{"compound": "SrNiSi₃", "space_group": "I4mm", "system": "(100) face, 6.2 Å film", "method": "PBEsol+DMFT", "electronic heat capacity coefficient γ [mJ/(mol K²)]": 6.585}
{"compound": "HfTaNbIr", "space_group": "F-43m", "method": "PBEsol+DMFT", "electronic heat capacity coefficient γ [mJ/(mol K²)]": 8.820}
{"compound": "Cu₃Al co-doped with Ag (9 of 18 Cu sites) and Sn (2 of 6 Al sites)", "method": "r2SCAN", "remark": "it fails the test of stability", "volume change on forming from the elements [%]": -3.90, "heat of formation [eV/atom]": -0.0430, "energy above competing phases [eV/atom]": 0.086}
{"compound": "Zr(C2O4)(OH)2", "space_group": "C2/c", "method": "r2SCAN", "vibrational entropy (50 K) [J/(mol K)]": 10, "vibrational entropy (100 K) [J/(mol K)]": 35, "vibrational entropy (200 K) [J/(mol K)]": 94, "vibrational entropy (298 K) [J/(mol K)]": 147, "vibrational entropy (600 K) [J/(mol K)]": 275, "vibrational entropy (1000 K) [J/(mol K)]": 390}
{"compound": "copper germanide (Cu3Ge)", "space_group": "Pm3̄m", "method": "PBEsol", "lowest optical phonon at the zone centre (negative if imaginary) [cm⁻¹]": 138.2, "mean linear thermal expansion coefficient at 300 K [10⁻⁶/K]": 17.39, "mean Grüneisen parameter at 300 K": 2.425, "heat capacity at constant pressure at 300 K [J/(mol K)]": 99.80, "entropy at 298.15 K [J/(mol K)]": 141.32}
{"compound": "Mg₆AgZn₅", "space_group": "Cmmm", "method": "r2SCAN", "energy above hull [meV/atom]": 56, "cohesive energy [eV/atom]": 1.80, "states at Fermi level [per eV per atom]": 0.28, "unenhanced Sommerfeld coefficient [mJ/(mol K²)]": 7.9, "density [g/cm³]": 4.60}
{"compound": "Ta₃Ni", "space_group": "Pm3̄n", "system": "on the lattice of V3Ni", "method": "PBEsol+DMFT", "electronic heat capacity coefficient γ [mJ/(mol K²)]": 8.372}
{"compound": "ZrRu₃Al₂", "space_group": "P4/mmm", "method": "r2SCAN", "energy above hull [meV/atom]": 45, "cohesive energy [eV/atom]": 5.98, "states at Fermi level [per eV per atom]": 0.61, "unenhanced Sommerfeld coefficient [mJ/(mol K²)]": 8.58, "density [g/cm³]": 8.47}